* cubic HfOS [P2_13], substitutional iron impurity at the hafnium site (Fe_Hf): r2SCAN with HSE06 band edges emission FWHM at room temperature for hole capture in charge state -2 0.39 eV
* monoclinic SnPu2KBr8 [P2/m]: HSE06 calculated minimum vertical gap between the valence and conduction bands 0.10 eV
* tetragonal GaIn8La2 [P4/mmm]: r2SCAN formation energy from the elements -0.41 eV per atom
* monoclinic ZrGe2O6 [C2/c], substitutional fluorine impurity at the oxygen site (F_O), site 8f at 0.13 0.49 0.95, in the growth that favours it most: r2SCAN with HSE06 band edges (remark: further charges may be stable) defect formation energy of the +1 charge state for EF at the valence band edge -2.74 eV, defect formation energy of the 0 charge state for EF at the valence band edge 2.25 eV, defect formation energy of the -1 charge state for EF at the valence band edge 5.24 eV